crystal; symmetry; theory; result; experimental value
Bi2AlSe4Br; C2/m; r²SCAN+D4, averaged at 300 K; avg. m_h* 0.78 m_e; -
hexagonal BN; P-6m2, #187; a calculation of effective masses (r²SCAN on HSE06's structure, without spin-orbit coupling); "avg. m_h* 0.97 m_e; electron DOS mass 0.69 m_e; minimum directional electron effective mass 0.40 m_e; electron effective mass in the heaviest direction 0.91 m_e; energy separation to the next conduction band at the CBM 5.00 eV; hole DOS mass 2.35 m_e"; -
trigonal KLiHgS₂; P3m1, #156; r²SCAN, averaged at 300 K; avg. m_h* 1.17 m_e; -
trigonal MgCd₂P₂; P-3m1, #164; r²SCAN, averaged at 300 K; avg. m_h* 0.54 m_e; -
orthorhombic CaTeO₃; Pnma, #62; a calculation of effective masses (r²SCAN on HSE06's structure, without spin-orbit coupling); "avg. m_h* 1.53 m_e; m_h* along the lightest direction 0.96 m_e; highest hole effective mass in any crystal direction 9.65 m_e; hole DOS mass 2.14 m_e; splitting between the top two valence bands at the VBM 0.17 eV; minimum VB1–VB2 splitting over states near the VBM 0.00 eV"; -
tetragonal BaPbS₂; P4/mmm, #123; r²SCAN+rVV10, averaged at 300 K; avg. m_h* 0.25 m_e; -
BaSrMgTeO6; F-43m; r²SCAN, averaged at 300 K; avg. m_h* 2.034 m_e; -
rhombohedral ZrBr₂; R3m, #160; r²SCAN, averaged at 300 K; avg. m_h* 0.68 m_e; -
monoclinic Ca₆Ge₂Se₃S₅; Pm, #6; a calculation of effective masses (r²SCAN on HSE06's structure, without spin-orbit coupling); "avg. m_h* 0.35 m_e; electron DOS mass 1.28 m_e; minimum directional electron effective mass 0.21 m_e; energy separation to the next conduction band at the CBM 0.44 eV; hole DOS mass 0.95 m_e; m_h* along the lightest direction 0.20 m_e"; -
orthorhombic CsCu₂I₃; Cmcm, #63; a calculation of effective masses (r²SCAN on HSE06's structure, without spin-orbit coupling); "avg. m_h* 7.96 m_e; electron DOS mass 0.29 m_e; minimum directional electron effective mass 0.29 m_e; electron effective mass in the heaviest direction 0.32 m_e; energy separation to the next conduction band at the CBM 0.67 eV; hole DOS mass 5.49 m_e"; -
zincblende GaP; -; r²SCAN+D4, averaged at 300 K; avg. m_h* 0.40 m_e; hole mass 0.67 m_e (sphalerite)
LuCrSeS; Cm; r²SCAN, averaged at 300 K; avg. m_h* 1.65 m_e; -
trigonal YSnSbO₆; P321, #150; a calculation of effective masses (r²SCAN on HSE06's structure, without spin-orbit coupling); "avg. m_h* 11.96 m_e; electron DOS mass 0.38 m_e; minimum directional electron effective mass 0.38 m_e; electron effective mass in the heaviest direction 0.40 m_e; energy separation to the next conduction band at the CBM 2.01 eV; hole DOS mass 18.83 m_e"; -
orthorhombic TaNbSe₂Cl₂; Pmn2₁, #31; r²SCAN, averaged at 300 K; avg. m_h* 0.69 m_e; -
cubic Ba₂CaWO₆; Fm-3m, #225; r²SCAN, averaged at 300 K; avg. m_h* 2.52 m_e; -
tetragonal Sr₂SiP₄; I-42d, #122; r²SCAN, averaged at 300 K; avg. m_h* 1.445 m_e; -
rhombohedral MgHgP₂S₆; R3, #146; r²SCAN+rVV10, averaged at 300 K; avg. m_h* 1.334 m_e; -
TlNbOCl4; C2; r²SCAN+rVV10, averaged at 300 K; avg. m_h* 0.83 m_e; -
orthorhombic Sb₂S₂ICl; Pmc2₁, #26; a calculation of effective masses (r²SCAN on HSE06+D3's structure, without spin-orbit coupling); "avg. m_h* 1.57 m_e; electron DOS mass 1.52 m_e; r2SCAN conduction-band effective mass in the lightest direction 0.26 m_e; electron effective mass in the heaviest direction 2.29 m_e; energy separation to the next conduction band at the CBM 0.18 eV; hole DOS mass 3.13 m_e"; -
ZrIBr; Pnma; r²SCAN, averaged at 300 K; avg. m_h* 1.02 m_e; -
monoclinic Ge₄Se₃S; Pm, #6; r²SCAN+rVV10, averaged at 300 K; avg. m_h* 1.06 m_e; -
orthorhombic HgAu₂I₄; C222, #21; r²SCAN+rVV10, averaged at 300 K; avg. m_h* 0.55 m_e; -
cubic Cs₂CuScI₆; Fm-3m, #225; r²SCAN+rVV10, averaged at 300 K; avg. m_h* 0.97 m_e; -
monoclinic Sn₂SiSe₄; Pc, #7; r²SCAN, averaged at 300 K; avg. m_h* 0.28 m_e; -
rhombohedral TlYSe₂; R-3m, #166; r²SCAN+rVV10, averaged at 300 K; avg. m_h* 0.29 m_e; -
orthorhombic BaCdO₂; Cmcm, #63; r²SCAN, averaged at 300 K; avg. m_h* 1.45 m_e; -
pyrite-type MgTe₂; -; r²SCAN+rVV10, averaged at 300 K; avg. m_h* 0.57 m_e; -
orthorhombic BaHgSe₂; Pnma, #62; r²SCAN+rVV10, averaged at 300 K; avg. m_h* 0.50 m_e; -
tetragonal Th₂N₂Te; I4/mmm, #139; a calculation of effective masses (r²SCAN on HSE06's structure, without spin-orbit coupling); "avg. m_h* 0.50 m_e; electron DOS mass 0.80 m_e; minimum directional electron effective mass 0.72 m_e; electron effective mass in the heaviest direction 1.02 m_e; energy separation to the next conduction band at the CBM 0.91 eV; hole DOS mass 1.68 m_e"; -
orthorhombic Ag₂BaGeSe₄; I222, #23; r²SCAN, averaged at 300 K; avg. m_h* 0.398 m_e; -
orthorhombic Zn₃GeP₂S₂; Pmc2₁, #26; a calculation of effective masses (r²SCAN on HSE06's structure, without spin-orbit coupling); "avg. m_h* 0.53 m_e; electron DOS mass 0.39 m_e; minimum directional electron effective mass 0.13 m_e; electron effective mass in the heaviest direction 0.89 m_e; energy separation to the next conduction band at the CBM 0.32 eV; hole DOS mass 0.95 m_e"; -
rhombohedral SrMgSn₂O₆; R3, #146; r²SCAN, averaged at 300 K; avg. m_h* 4.69 m_e; -